Calculated properties

Crystal & Space group & Case & Method & Average nearest-neighbor distance [Å] & Average distance from the Ta site to its 6 nearest neighbors [Å] \\
\hline
ZrTaC$_2$ & #187 & cell parameters taken from ZrWC$_2$ & PBEsol & 2.219 & 2.198 \\